Computed values

formula, space group, functional, result
orthorhombic AlPbCsSe₃, Cmcm, r2SCAN+rVV10, "electrons per atom (filled shells, Se 4p) 4.7; band centre from the valence band top (filled shells, Se 4p) -2.36 eV"
orthorhombic Tb₄N₂Te₃, Pnna, r2SCAN+rVV10, "electrons per atom (filled shells, Tb 5d) 1.7; band centre from the valence band top (filled shells, Tb 5d) -2.45 eV; electrons per atom (filled shells, N 2p) 4.0; band centre from the valence band top (filled shells, N 2p) -2.22 eV; electrons per atom (filled shells, Te 5s) 1.7; band centre from the valence band top (filled shells, Te 5s) -10.47 eV"